DFT results

* BaBiSe2F in P4/nmm, holes: HSE06 with spin–orbit coupling Seebeck coefficient at 900 K (doping 1e+18 per cm³) -208 μV/K, Seebeck coefficient at 900 K (doping 1e+19 per cm³) 30 μV/K, Seebeck coefficient at 900 K (doping 1e+20 per cm³) 258 μV/K, Seebeck coefficient at 900 K (doping 1e+21 per cm³) 116 μV/K
* rock-salt SnS in Fm-3m, electrons: r2SCAN with spin–orbit coupling (remark: The undoped crystal's own electrons and holes change the coefficient by 10 μV/K or more up to 10¹⁹ per cm³ at 300 K, up to 10²⁰ at 600 K and up to 10²⁰ at 900 K, and the second set's often at heavier doping and lower temperature too. Those values hang on the gap, and on giving electrons and holes the same relaxation time. r2SCAN usually makes a gap too narrow. HSE06 gives these bands a gap of 0.15 eV) Seebeck coefficient at 900 K (doping 1e+18 per cm³) -20 μV/K, Seebeck coefficient at 900 K (doping 1e+19 per cm³) -39 μV/K, Seebeck coefficient at 900 K (doping 1e+20 per cm³) -139 μV/K, Seebeck coefficient at 900 K (doping 1e+21 per cm³) -81 μV/K
* D022 niobium trialuminide, electrons: r2SCAN with spin–orbit coupling (remark: The undoped crystal's own electrons and holes change the coefficient by 10 μV/K or more up to 10²⁰ per cm³ at 300 K, up to 10²⁰ at 600 K and up to 10²¹ at 900 K, and the second set's often at heavier doping and lower temperature too. Those values, of which some even have their sign reversed, hang on the overlap, and on giving electrons and holes the same relaxation time. HSE06 gives these bands no gap) Seebeck coefficient at 900 K (doping 1e+18 per cm³) 19 μV/K, Seebeck coefficient at 900 K (doping 1e+19 per cm³) 18 μV/K, Seebeck coefficient at 900 K (doping 1e+20 per cm³) 14 μV/K, Seebeck coefficient at 900 K (doping 1e+21 per cm³) -30 μV/K
* Cu2WS4 (copper tungsten sulfide) in P-42m, electrons: HSE06 with spin–orbit coupling Seebeck coefficient at 900 K (doping 1e+18 per cm³) -719 μV/K, Seebeck coefficient at 900 K (doping 1e+19 per cm³) -521 μV/K, Seebeck coefficient at 900 K (doping 1e+20 per cm³) -325 μV/K, Seebeck coefficient at 900 K (doping 1e+21 per cm³) -146 μV/K
* Ruddlesden-Popper Ba3Zr2S7 in I4/mmm, holes: r2SCAN with spin–orbit coupling (remark: The undoped crystal's own electrons and holes change the coefficient by 10 μV/K or more up to 10¹⁸ per cm³ at 600 K and up to 10¹⁹ at 900 K, and the second set's often at heavier doping and lower temperature too. Those values, of which some even have their sign reversed, hang on the gap, and on giving electrons and holes the same relaxation time. r2SCAN usually makes a gap too narrow. HSE06 gives these bands a gap of 1.24 eV) Seebeck coefficient at 900 K (doping 1e+18 per cm³) -264 μV/K, Seebeck coefficient at 900 K (doping 1e+19 per cm³) 448 μV/K, Seebeck coefficient at 900 K (doping 1e+20 per cm³) 376 μV/K, Seebeck coefficient at 900 K (doping 1e+21 per cm³) 196 μV/K
* RbSmO2 in R-3m, holes: HSE Seebeck coefficient at 900 K (doping 1e+18 per cm³) 914 μV/K, Seebeck coefficient at 900 K (doping 1e+19 per cm³) 716 μV/K, Seebeck coefficient at 900 K (doping 1e+20 per cm³) 518 μV/K, Seebeck coefficient at 900 K (doping 1e+21 per cm³) 320 μV/K
* Pb6S5 in C2/m, electrons: r2SCAN with spin–orbit coupling (remark: The undoped crystal's own electrons and holes change the coefficient by 10 μV/K or more up to 10²¹ per cm³ at 300 K, up to 10²¹ at 600 K and up to 10²¹ at 900 K, and the second set's often at heavier doping and lower temperature too. Those values hang on the overlap, and on giving electrons and holes the same relaxation time. r2SCAN can close a real gap. HSE06 gives these bands no gap) Seebeck coefficient at 900 K (doping 1e+18 per cm³) -9 μV/K, Seebeck coefficient at 900 K (doping 1e+19 per cm³) -10 μV/K, Seebeck coefficient at 900 K (doping 1e+20 per cm³) -18 μV/K, Seebeck coefficient at 900 K (doping 1e+21 per cm³) -53 μV/K
* beta-sodium gallate, electrons: HSE06 with spin–orbit coupling Seebeck coefficient at 900 K (doping 1e+18 per cm³) -511 μV/K, Seebeck coefficient at 900 K (doping 1e+19 per cm³) -315 μV/K, Seebeck coefficient at 900 K (doping 1e+20 per cm³) -138 μV/K
* CaO2 (calcium peroxide) in C2/c, holes: HSE06 with spin–orbit coupling Seebeck coefficient at 900 K (doping 1e+18 per cm³) 729 μV/K, Seebeck coefficient at 900 K (doping 1e+19 per cm³) 531 μV/K, Seebeck coefficient at 900 K (doping 1e+20 per cm³) 336 μV/K, Seebeck coefficient at 900 K (doping 1e+21 per cm³) 171 μV/K
* Sn(SCN)F in Pnma, electrons: HSE06 with spin–orbit coupling Seebeck coefficient at 900 K (doping 1e+18 per cm³) -728 μV/K, Seebeck coefficient at 900 K (doping 1e+19 per cm³) -529 μV/K, Seebeck coefficient at 900 K (doping 1e+20 per cm³) -331 μV/K, Seebeck coefficient at 900 K (doping 1e+21 per cm³) -138 μV/K
* CaZnSn in P63/mmc, holes: HSE06 with spin–orbit coupling Seebeck coefficient at 900 K (doping 1e+18 per cm³) -62 μV/K, Seebeck coefficient at 900 K (doping 1e+19 per cm³) -61 μV/K, Seebeck coefficient at 900 K (doping 1e+20 per cm³) -39 μV/K, Seebeck coefficient at 900 K (doping 1e+21 per cm³) 63 μV/K
* YPtGe2 in Immm, holes: r2SCAN with spin–orbit coupling (remark: The undoped crystal's own electrons and holes change the coefficient by 10 μV/K or more up to 10²¹ per cm³ at 300 K, up to 10²¹ at 600 K and up to 10²¹ at 900 K, and the second set's often at heavier doping and lower temperature too. Those values hang on the overlap, and on giving electrons and holes the same relaxation time. HSE06 gives these bands no gap) Seebeck coefficient at 900 K (doping 1e+18 per cm³) 8 μV/K, Seebeck coefficient at 900 K (doping 1e+19 per cm³) 8 μV/K, Seebeck coefficient at 900 K (doping 1e+20 per cm³) 9 μV/K, Seebeck coefficient at 900 K (doping 1e+21 per cm³) 11 μV/K